Simulation summary

Calculations on La3V2N6 (space group I4/mmm) with r2SCAN yield a unscreened plasma energy of free electrons of 2.59 eV, a least unscreened plasma energy over polarisations of 0.69 eV, a lowest plasmon of 0.95 eV, a width of clear window above plasmon of 0.00 eV, a sunlight absorbed by an opaque piece of 65 % and a daylight through a 10 nm film of 44 %.

With r2SCAN, we obtain for Sc4Cu3In (space group No. 166) a unscreened plasma energy of free electrons of 4.49 eV, a lowest plasmon of 12.92 eV, a sunlight absorbed by an opaque piece of 48 %, a daylight through a 10 nm film of 39 %, a width of hyperbolic range of 0.00 eV and a mean interband ε2 from 800 to 2500 nm of 12.

With r2SCAN, we obtain for Mg2CuSn (space group No. 11) a unscreened plasma energy of free electrons of 5.47 eV, a least unscreened plasma energy over polarisations of 3.93 eV, a lowest plasmon of 12.89 eV, a plasmonic quality −ε1/ε2 at 633 nm of 0.11, a sunlight absorbed by an opaque piece of 32 % and a daylight through a 10 nm film of 16 %.

Calculations on La3Cu2In7 (space group No. 65) with r2SCAN yield a unscreened plasma energy of free electrons of 3.71 eV, a least unscreened plasma energy over polarisations of 2.04 eV, a lowest plasmon of 11.86 eV, a plasmonic quality −ε1/ε2 at 633 nm of 0.21, a sunlight absorbed by an opaque piece of 39 % and a daylight through a 10 nm film of 26 %.

Calculations on TiTeS (space group No. 11) with r2SCAN+rVV10 yield a unscreened plasma energy of free electrons of 1.76 eV, a least unscreened plasma energy over polarisations of 0.68 eV, a lowest plasmon of 6.51 eV, a sunlight absorbed by an opaque piece of 57 %, a daylight through a 10 nm film of 48 % and a width of hyperbolic range of 0.00 eV.

With r2SCAN, we obtain for SrInSn (space group No. 187) a unscreened plasma energy of free electrons of 4.42 eV, a least unscreened plasma energy over polarisations of 3.07 eV, a lowest plasmon of 11.30 eV, an interband onset of 0.52 eV, a sunlight absorbed by an opaque piece of 51 % and a daylight through a 10 nm film of 26 %.

With r2SCAN, we obtain for Pd2ZnAl2 (space group No. 127) a unscreened plasma energy of free electrons of 5.37 eV, a least unscreened plasma energy over polarisations of 5.24 eV, a lowest plasmon of 16.49 eV, a sunlight absorbed by an opaque piece of 38 %, a daylight through a 10 nm film of 15 % and a width of hyperbolic range of 0.00 eV.

With r2SCAN, we obtain for IrGe (space group No. 62) a unscreened plasma energy of free electrons of 5.06 eV, a least unscreened plasma energy over polarisations of 3.62 eV, a lowest plasmon of 21.42 eV, a sunlight absorbed by an opaque piece of 51 %, a daylight through a 10 nm film of 30 % and a width of hyperbolic range of 0.04 eV.

Calculations on In5GaSn2 (space group Pbam) with r2SCAN yield a unscreened plasma energy of free electrons of 7.69 eV, a least unscreened plasma energy over polarisations of 7.20 eV, a lowest plasmon of 11.76 eV, a plasmonic quality −ε1/ε2 at 633 nm of 2.2, a sunlight absorbed by an opaque piece of 10 % and a daylight through a 10 nm film of 12 %.

Calculations on La2PdGe (space group No. 38) with r2SCAN yield a unscreened plasma energy of free electrons of 1.83 eV, a least unscreened plasma energy over polarisations of 1.04 eV, a lowest plasmon of 12.64 eV, a sunlight absorbed by an opaque piece of 48 %, a daylight through a 10 nm film of 32 % and a width of hyperbolic range of 0.00 eV.

With r2SCAN, we obtain for Ca3Zn4Ge4 (space group No. 71) a unscreened plasma energy of free electrons of 3.43 eV, a least unscreened plasma energy over polarisations of 1.42 eV, a lowest plasmon of 13.75 eV, a sunlight absorbed by an opaque piece of 53 %, a daylight through a 10 nm film of 22 % and a width of hyperbolic range of 0.28 eV.

Calculations on Sc2InP (space group R-3m) with r2SCAN yield a unscreened plasma energy of free electrons of 4.01 eV, a least unscreened plasma energy over polarisations of 3.13 eV, a lowest plasmon of 15.07 eV, a sunlight absorbed by an opaque piece of 51 %, a daylight through a 10 nm film of 27 % and a width of hyperbolic range of 0.00 eV.

Calculations on SrCuP2 (space group Fmm2) with r2SCAN yield a unscreened plasma energy of free electrons of 3.16 eV, a least unscreened plasma energy over polarisations of 0.87 eV, a lowest plasmon of 15.01 eV, a sunlight absorbed by an opaque piece of 60 % and a width of hyperbolic range of 0.18 eV.

With r2SCAN, we obtain for Sm3Ru2Ge2 (space group No. 57) a unscreened plasma energy of free electrons of 1.92 eV, a least unscreened plasma energy over polarisations of 1.28 eV, a lowest plasmon of 14.69 eV, a sunlight absorbed by an opaque piece of 43 %, a daylight through a 10 nm film of 22 % and a width of hyperbolic range of 0.00 eV.

With r2SCAN, we obtain for Ti6RhSe2 (space group No. 189) a unscreened plasma energy of free electrons of 3.11 eV, a least unscreened plasma energy over polarisations of 1.97 eV, a lowest plasmon of 10.85 eV, a plasmonic quality −ε1/ε2 at 633 nm of 0.18, a sunlight absorbed by an opaque piece of 39 % and a daylight through a 10 nm film of 21 %.

Calculations on LaNi (space group No. 62) with r2SCAN yield a unscreened plasma energy of free electrons of 3.13 eV, a least unscreened plasma energy over polarisations of 2.60 eV, a lowest plasmon of 10.10 eV, a plasmonic quality −ε1/ε2 at 633 nm of 0.09, a sunlight absorbed by an opaque piece of 40 % and a daylight through a 10 nm film of 20 %.